{"formula": "V2CaO6", "sg": "C2/m, monoclinic", "case": "T/K = 300", "xc": "r2SCAN meta-GGA", "κph ∥ a [W/(m K)]": 2.1, "lattice thermal conductivity along the b axis [W/(m K)]": 6.8, "κL along c [W/(m K)]": 3.6}
{"formula": "monoclinic InTaO4(010) on columbite-type MgNb2O6(010)", "xc": "r2SCAN+rVV10 with HSE06 band edges", "valence-band offset (film minus the substrate) [eV]": 0.0154, "conduction-band offset (film minus the substrate) [eV]": 0.192}